Ba<sub>2</sub>BN<sub>2</sub>F (Pnma, No. 62), fluorine on the nitrogen site (FN), Wyckoff 4c, x = 0.31, y = 0.25, z = 0.74, in the chemical potential limit that most favors the defect; r²SCAN with HSE06 band edges; defect formation enthalpy with the Fermi energy at midgap 1.55 eV
bismuth triborate (BiB<sub>3</sub>O<sub>6</sub>) (Pca2<sub>1</sub>, No. 29), bismuth-site tin (SnBi), in the growth limit that most favours this defect; r²SCAN with HSE06 band edges; defect formation enthalpy with the Fermi energy at midgap 0.90 eV
potassium lithium gallium fluoride (K<sub>2</sub>LiGaF<sub>6</sub>) (Fm-3m, No. 225), lithium on the potassium site (LiK), in the growth limit that most favours this defect; r²SCAN with HSE06 band edges; defect formation enthalpy with the Fermi energy at midgap 0.71 eV
Li2ScIO6 (R3), interstitial H, in equilibrium with the phases into which the crystal would decompose; r²SCAN with HSE06 band edges; defect formation enthalpy with the Fermi energy at midgap 0.81 eV
CuMg2GaS4 (I-42m), Mg on Cu's site, in the growth that favours it most; r²SCAN with HSE06 band edges; defect formation enthalpy with the Fermi energy at midgap 0.17 eV
Ca<sub>3</sub>AsCl<sub>3</sub> (Pm-3m, No. 221), interstitial calcium (Ca<sub>i</sub>), in the growth limit that most favours this defect; r²SCAN+rVV10 with HSE06 band edges (remark: further charges may be stable); defect formation enthalpy with the Fermi energy at midgap -0.74 eV
gallium aluminum nitride (Ga<sub>3</sub>AlN<sub>4</sub>) (P-43m, No. 215), gallium-site holmium (HoGa), in the growth limit that most favours this defect; r²SCAN with HSE06 band edges; defect formation enthalpy with the Fermi energy at midgap 1.92 eV
NaCa<sub>2</sub>Si<sub>3</sub>O<sub>8</sub>(OH) (P-1, No. 2), oxygen vacancy (VO), Wyckoff 2i, x = 0.04, y = 0.99, z = 0.19, growth conditions giving the defect its lowest formation energy; r²SCAN with HSE06 band edges (remark: further charges may be stable); defect formation enthalpy with the Fermi energy at midgap 1.95 eV
yttrium tungsten nitride (YWN<sub>3</sub>) (C2/c, No. 15), yttrium-site zirconium (ZrY), lattice site 4e (0, 0.09, 0.25), growth environment where the defect forms most readily; r²SCAN with HSE06 band edges; defect formation enthalpy with the Fermi energy at midgap -0.05 eV
cadmium zinc selenide (CdZnSe<sub>2</sub>) (P-4m2, No. 115), selenium vacancy (VSe), in the growth limit that most favours this defect; r²SCAN+rVV10 with HSE06 band edges (remark: further charges may be stable); defect formation enthalpy with the Fermi energy at midgap 1.48 eV
sodium copper sulfide (Na<sub>2</sub>Cu<sub>4</sub>S<sub>3</sub>) (C2/m, No. 12), interstitial sodium (Na<sub>i</sub>), in the growth limit that most favours this defect; r²SCAN with HSE06 band edges (remark: further charges may be stable); defect formation enthalpy with the Fermi energy at midgap 1.86 eV
TlAlGeS3 (P21/m), S on Ge's site, in the growth that favours it most; r²SCAN with HSE06 band edges; defect formation enthalpy with the Fermi energy at midgap 0.82 eV